* PrAgPb in P6_3mc: DFT-r2SCAN single-crystal elastic constant C11 122 GPa, single-crystal elastic constant C12 58.8 GPa, single-crystal elastic constant C13 37.3 GPa, single-crystal elastic constant C33 94.1 GPa, single-crystal elastic constant C44 44.2 GPa